First-principles data

With rVV10, we obtain for MoMn2Al (Fm-3m) a volume of the unit cell of 207.0 Å³ and a number of atoms in the cell of 16.

With DFT-r2SCAN, we obtain for Zr6RuO (P-1) a volume of the unit cell of 153.4 Å³ and a number of formula units Z of 1.